Compound	Space group	System	Functional	Remark	Formation enthalpy [eV/atom]
PbGe2SeTe2	P3m1	-	vdW-DF2	-	-0.30
La2ThS5	Pnma	-	r2SCAN	-	-2.48
K3SeO4F	I4/mcm	-	LDA	-	-1.85
Ta5Si0.75Ga2.25	I4/mcm	random alloy	r2SCAN	-	-0.42
Ba4AgGa3	Pmm2	-	r2SCAN	-	-0.38
ordered Pd3In0.75Ga0.25	P4/mmm	-	r2SCAN	-	-0.47
BaCaSiS4	P2_1/m	-	r²SCAN+rVV10	-	-1.85
Ca4CdO5	C2/m	-	r2SCAN	-	-2.84
ZnSnCl6	P-3	-	PBEsol	-	-0.97
CrNi2Ga	P4/mmm	-	HSE06	doubtful: it includes the strain energy of another functional's geometry	-0.22
Ta2VO6	C2/m	-	PBEsol	-	-2.55
Mo4Co3	P6/mmm	-	r2SCAN	-	0.12
CaCuScTe3	Pnma	-	r²SCAN+rVV10	-	-1.25
KNdP4O12 (potassium neodymium tetraphosphate)	P2_1	-	r2SCAN	-	-2.65
Sc2AsSe	P6_3/mmc	-	PBEsol	-	-1.61
Co4Ni	I4/m	-	HSE06	doubtful: the cell isn't fully relaxed	-0.14
Ni4SbAs3	P-6m2	-	r2SCAN	-	-0.25
TiTa2Nb2N6	C2/m	-	PBEsol	-	-1.36
Lu2Ti2O7 (lutetium titanate)	C2/m	-	r2SCAN	-	-3.60
Chevrel-phase YMo6Se8	-	-	r2SCAN	-	-0.84
AgB4O6F	C2	-	r2SCAN	-	-2.34
CsSrYCl6	P312	-	r²SCAN+rVV10	-	-2.69
VWMo2Si8	P4/mmm	-	PBEsol	-	-0.55
CaLa2Co9	R-3m	-	r2SCAN	-	0.08